Computed values

Crystal & Space group & System & Method & Result & experiment \\
\hline
Cu$_2$GeSe$_3$ & #8 & Co$_{\mathrm{Ge}}$ defect, 1 in 5 & PBEsol & lattice constant a 6.742 Å; lattice constant b 11.59 Å; lattice constant c 3.902 Å; mean distance from the doped site to its 4 nearest neighbours 2.289 Å; change in volume per atom -2.001 % & - \\
ScCo2 & Fd-3m & - & PBE & lattice constant a 6.897 Å & a = 6.921 Å (C15 Cu2Mg type) \\
Al$_3$RhCu$_2$ & #123 & - & r²SCAN & lattice constant a 2.997 Å; lattice constant c 8.711 Å; density 6.601 g/cm³; mean distance to the nearest neighbour 2.564 Å & - \\
Zn2HfSnO6 & R3, rhombohedral & - & r²SCAN & lattice constant a 5.277 Å; lattice constant c 28.35 Å; density 7.635 g/cm³; mean distance to the nearest neighbour 2.003 Å & - \\
Pd$_4$S & #114 & - & r²SCAN & lattice constant a 5.150 Å; lattice constant c 5.616 Å; density 10.21 g/cm³; mean distance to the nearest neighbour 2.345 Å; mean distance from S to its 8 nearest neighbours 2.415 Å & a = 5.115, c = 5.59 Å (tetragonal, Pd4Se type), density = 10.27 g/cm³ (single crystal, 298 K) \\
Ga5Al3P5As3 & Pm & Si substituting for P (site 5 of 5), 1 in 10 & r²SCAN & lattice constant a 7.957 Å; lattice constant b 3.893 Å; lattice constant c 11.21 Å; mean distance from the doped site to its 4 nearest neighbours 2.386 Å; change in volume per atom 0.455 % & - \\
Ni$_3$CoTi$_4$Si$_4$ & #6 & -4.5% uniaxial strain along [010] & r²SCAN & lattice constant a 6.221 Å; lattice constant b 3.478 Å; lattice constant c 7.068 Å; density 5.851 g/cm³; mean distance to the nearest neighbour 2.354 Å; shortest distance from Ti to its first shell of neighbours 2.543 Å & - \\
Ti$_2$MgO$_4$ & #227 & -2.4% biaxial strain in the (111) plane & r²SCAN & lattice constant a 8.399 Å; density 4.133 g/cm³; mean distance to the nearest neighbour 1.960 Å; shortest distance from Ti to its first shell of neighbours 2.032 Å; longest distance from Ti to its first shell of neighbours 2.040 Å; strain normal to the (111) plane 2.478 % & unstrained Ti2MgO4 (spinel, Fd-3m): a = 8.474 Å (powder), density = 4.05 g/cm³ (pycnometry) \\